r2SCAN+U+V gives Cl4 Cr1 V1 (space group C2/c, monoclinic) (element: Cr) an average Hubbard interaction ⟨U⟩ by the linear-response (LR) method at the r2SCAN level of 5.62 eV and a mean extended Hubbard parameter V for metal–ligand pairs (r2SCAN, linear response) of 0.31 eV.

r2SCAN+U+V predicts that I6 Mn1 Nb1 (space group P312, trigonal) (element: Nb) has an average Hubbard interaction ⟨U⟩ by the linear-response (LR) method at the r2SCAN level of 2.50 eV and a mean extended Hubbard parameter V for metal–ligand pairs (r2SCAN, linear response) of -0.40 eV.

r2SCAN+U+V predicts that cesium vanadium trichloride (space group P6_3/mmc, hexagonal) (element: V) has an average Hubbard interaction ⟨U⟩ by the linear-response (LR) method at the r2SCAN level of 4.68 eV and a mean extended Hubbard parameter V for metal–ligand pairs (r2SCAN, linear response) of 0.14 eV.